Calculated properties

* Nd2Ni2Ga in Immm: PBEsol+DMFT electronic specific heat coefficient 10.220 mJ/(mol K²)
* TaV2SiC4 in P3m1, under 4.5 GPa: PBEsol+DMFT electronic specific heat coefficient 7.376 mJ/(mol K²)
* CoSe2, (100) film, about 9 Å thick, with S for the outermost Se: PBEsol+DMFT electronic specific heat coefficient 9.198 mJ/(mol K²)
* Ni3Pt in P6_3/mmc: PBEsol+DMFT electronic specific heat coefficient 46.36 mJ/(mol K²)